First-principles data

AMSET, without screening, in r2SCAN with spin-orbit coupling predicts that Y2TeSe2 (Immm) (temperature: 600, carriers: holes, doping: 19) has an AMSET hole drift mobility at T = 600 K of 10 cm2/V·s, a thermoelectric power from AMSET for 10¹⁹ holes/cm³ at 600 K of 392 μV/K and a p-type PF_max (AMSET, 600 K) of 6.6 μW/(cm K²).
AMSET without the carriers' screening of phonons (r2SCAN's bands fitted to HSE06's, with spin-orbit coupling) predicts that Na2ZnSe2 (Ibam) has an AMSET hole drift mobility at T = 600 K of 2 cm2/V·s, a p-type PF_max (AMSET, 600 K) of 3.1 μW/(cm K²), a thermoelectric power from AMSET for 10¹⁹ holes/cm³ at 600 K of 464 μV/K, a dimensionless figure of merit at 600 K, optimized over hole concentration, for an assumed phonon thermal conductivity of 0.17, an AMSET hole mobility along the second-best axis at 600 K of 2 cm2/V·s and a polar optical phonon scattering rate of holes in the pure crystal at 600 K of 524.1 per ps.